Cu2InAlS4 (space group I-4), Mg on In's site, in the growth that favours it most by r2SCAN with HSE06 band edges -> formation energy with Fermi level in mid gap 0.07 eV
ordered Hg0.5Cd0.5S (space group No. 33), F_S defect, 4a position (0.08, 0.62, 0.63), optimal growth conditions for forming this defect by r2SCAN+rVV10 with HSE06 band edges (remark: further charges may be stable) -> formation energy with Fermi level in mid gap 0.52 eV
BaAl2Te4 (space group P4/nbm), Te on Al's site, site 2d at 0.75 0.25 0.5, in the growth that favours it most by r2SCAN+rVV10 with HSE06 band edges -> formation energy with Fermi level in mid gap 1.66 eV
FeSi4As4 (space group No. 1), N_As defect, 1a position (0.76, 0.66, 0.57), optimal growth conditions for forming this defect by r2SCAN with HSE06 band edges (remark: further charges may be stable) -> formation energy with Fermi level in mid gap 2.51 eV